First-principles data

Within PBEsol+DMFT, WRu2Ga (P4/mmm, no. 123) is found to have an electronic heat capacity coefficient of 6.096 mJ/(mol K²).